Calculated properties

compound, system, theory, Seebeck coefficient α for a doping density of 1e+18/cm³ at 300 K [μV K⁻¹], Seebeck coefficient α for a doping density of 1e+19/cm³ at 300 K [μV K⁻¹], Seebeck coefficient α for a doping density of 1e+20/cm³ at 300 K [μV K⁻¹], Seebeck coefficient α for a doping density of 1e+21/cm³ at 300 K [μV K⁻¹]
Ruddlesden-Popper HfO4Sr2, mobile electrons, r²SCAN+SOC, -508, -312, -128, -22
ferroelectric LiNbO3, valence-band holes, r²SCAN+SOC, 778, 580, 386, 211